When trirutile Ta₂VO₆ is calculated with r2SCAN meta-GGA, the cell volume is 207.4 Å³ and the number of formula units Z is 2.
We ran r2SCAN+U on KVWBr₆ in P312 and found that its volume of the unit cell (9 atoms) is 294.8 Å³.
When Mg₂Ag₅Al in Pbam is calculated with r2SCAN meta-GGA, the unit cell volume (Z = 2) is 274.9 Å³ and the volume per atom is 17.18 Å³.
We ran MACE-MPA-0 (machine-learned potential) on Pb₂YNbO₆ in C2/m and found that its conventional cell volume (20 atoms) is 297.2 Å³ and its volume per atom is 14.86 Å³.
We ran DFT (PBEsol) on Mg₃ZnCd₆In₆ in P1 and found that its unit-cell volume is 351.2 Å³ and its number of atoms in the cell is 16.
When La₃SnO in Imm2 is calculated with MACE-MPA-0 (machine-learned potential), the cell volume V (10 atoms) is 283.1 Å³.
We ran PET-OMat-S (machine-learned potential) on HfPbO₄ in Pmmm and found that its unit cell volume (12 atoms) is 163.9 Å³.
We ran r2SCAN meta-GGA on CsKTi₂O₁₂I₂ in C2 and found that its cell volume V is 597.7 Å³, its number of formula units Z is 2 and its volume per atom is 16.60 Å³.